Calculated properties

DFT-r2SCAN run on Ca2MgIr2 (C2/c, #15) finished: energy above the ground-state hull = 49 meV/atom, atomisation energy per atom = 4.42 eV atom⁻¹, DOS at the Fermi level = 0.48 per eV per atom, bare linear specific-heat coefficient γ_b = 5.65 mJ/(mol K²), D_calc = 7.47 g/cm3, formation energy E_f calculated with spin–orbit coupling (SOC) = -0.376 eV atom⁻¹